According to r2SCAN+rVV10, amorphous AlSiBOx (Al:Si:B = 53:29:18) (remark: a learned potential made the glass) has a vibrational entropy at 300 K of 1.62 k_B per atom and a zero-point energy of 102 meV/atom. According to PBEsol+DMFT, CoSn [C2/m] has an electronic heat capacity coefficient γ of 5.390 mJ/(mol K²).